First-principles data

crystal  symmetry  theory  result
Li5PuSe4  Immm, orthorhombic  DFT-HSE06  theoretical Eg^dir 2.84 eV
YAgTe2  P-42_1m, tetragonal  GW (G₀W₀@r2SCAN)  theoretical Eg^dir 1.70 eV; spectral weight of the quasiparticle peak at the VBM 0.78; QP renormalization factor Z_CBM 0.78; theoretical fundamental gap including spin–orbit effects 1.63 eV; theoretical minimum direct band gap with spin-orbit coupling 1.66 eV
LiBiIn2O6  R3, rhombohedral  DFT-HSE06  theoretical Eg^dir 2.47 eV; theoretical fundamental gap including spin–orbit effects 2.46 eV; theoretical minimum direct band gap with spin-orbit coupling 2.49 eV
TiMnRhGe  F-43m  DFT-HSE06  theoretical Eg^dir 1.52 eV; theoretical fundamental gap including spin–orbit effects 1.02 eV